Computed values

According to r2SCAN, Hf₂SnC MAX phase has a plasma energy of 5.20 eV, a Fermi-surface rms average of v_F of 6.91 ×10⁵ m/s, an interconnect figure of merit ρλ of 14.0 ×10⁻¹⁶ Ω m², a minimum unscreened plasma frequency of 3.62 eV, a maximum Drude plasma frequency of 5.83 eV and a figure of merit ρλ along the optimal transport axis of 11.8 ×10⁻¹⁶ Ω m².